DFT results

formula	symmetry	case	method	surface electron affinity [eV]
K2PbSeTe	P21/m	(010) surface, 11.3 Å film	DFT-PBEsol	2.63